DFT results

r²SCAN+rVV10 run on KPd2Bi2 (C2/m) finished: real part of the relative permittivity at 633 nm = 0.41, imaginary part of the dielectric function at 633 nm = 14
DFT-r2SCAN run on monoclinic BiPd6Sr2Sb (No. 12) finished: real part of the relative permittivity at 633 nm = -1.6, imaginary part of the dielectric function at 633 nm = 16
DFT-r2SCAN run on orthorhombic In3Ag3Sr (No. 59) finished: real part of the relative permittivity at 633 nm = -13, imaginary part of the dielectric function at 633 nm = 15
DFT-r2SCAN run on cubic PtMg3Ba (No. 221) finished: real part of the relative permittivity at 633 nm = 7.5, imaginary part of the dielectric function at 633 nm = 15
DFT-r2SCAN run on Y2IrPt3Ge4 (P-4m2) finished: real part of the relative permittivity at 633 nm = -4.2, imaginary part of the dielectric function at 633 nm = 18
DFT-r2SCAN run on SrPb (Cmcm) finished: real part of the relative permittivity at 633 nm = 13, imaginary part of the dielectric function at 633 nm = 22
DFT-r2SCAN run on B2 RuZr (No. 221) finished: real part of the relative permittivity at 633 nm = 4.1, imaginary part of the dielectric function at 633 nm = 23
DFT-r2SCAN run on cubic GaMg3 (No. 221) finished: real part of the relative permittivity at 633 nm = -30, imaginary part of the dielectric function at 633 nm = 20
DFT-r2SCAN run on tetragonal PdRh3Ba2Sb4 (No. 115) finished: real part of the relative permittivity at 633 nm = -2.3, imaginary part of the dielectric function at 633 nm = 8.9
DFT-r2SCAN run on orthorhombic PtIrLa (No. 74) finished: real part of the relative permittivity at 633 nm = -6.7, imaginary part of the dielectric function at 633 nm = 28
DFT-r2SCAN run on CuAuZn3 (P21/m) finished: real part of the relative permittivity at 633 nm = -12, imaginary part of the dielectric function at 633 nm = 22
DFT-r2SCAN run on hexagonal GaRuZr (No. 189) finished: real part of the relative permittivity at 633 nm = 5.8, imaginary part of the dielectric function at 633 nm = 24
DFT-r2SCAN run on Pt12ZnIn3 (P4/mmm) finished: real part of the relative permittivity at 633 nm = 3.4, imaginary part of the dielectric function at 633 nm = 42
DFT-r2SCAN run on Cu5Au6Ge (Cmmm) finished: real part of the relative permittivity at 633 nm = -12, imaginary part of the dielectric function at 633 nm = 8.8
DFT-r2SCAN run on tetragonal Zn4Cu4Sr (No. 87) finished: real part of the relative permittivity at 633 nm = -13, imaginary part of the dielectric function at 633 nm = 9.8
DFT-r2SCAN run on Ti8Ni3Ru (P4/mmm) finished: real part of the relative permittivity at 633 nm = 1.8, imaginary part of the dielectric function at 633 nm = 25
DFT-r2SCAN run on rhombohedral Sc8C3OSe3 (No. 166) finished: real part of the relative permittivity at 633 nm = 10, imaginary part of the dielectric function at 633 nm = 6.7
r²SCAN+rVV10 run on wurtzite HgSe finished: real part of the relative permittivity at 633 nm = 9.7, imaginary part of the dielectric function at 633 nm = 4.1
DFT-r2SCAN run on rhombohedral Zn3RuCa2 (No. 166) finished: real part of the relative permittivity at 633 nm = -2.5, imaginary part of the dielectric function at 633 nm = 21
DFT-r2SCAN run on orthorhombic Pt3RhLa4 (No. 25) finished: real part of the relative permittivity at 633 nm = 5.6, imaginary part of the dielectric function at 633 nm = 19
DFT-r2SCAN run on rhombohedral ScAg3Sb3Se8 (No. 166) finished: real part of the relative permittivity at 633 nm = 17, imaginary part of the dielectric function at 633 nm = 16
DFT-r2SCAN run on rhombohedral SnPtPdSr (No. 160) finished: real part of the relative permittivity at 633 nm = -4.9, imaginary part of the dielectric function at 633 nm = 7.3
DFT-r2SCAN run on rhombohedral Ga2InMg4 (No. 166) finished: real part of the relative permittivity at 633 nm = -29, imaginary part of the dielectric function at 633 nm = 35
DFT-r2SCAN run on monoclinic Pt8Pd2Zr (No. 12) finished: real part of the relative permittivity at 633 nm = -17, imaginary part of the dielectric function at 633 nm = 27
DFT-r2SCAN run on CaRh4Ga6 (P-6m2) finished: real part of the relative permittivity at 633 nm = -6.2, imaginary part of the dielectric function at 633 nm = 18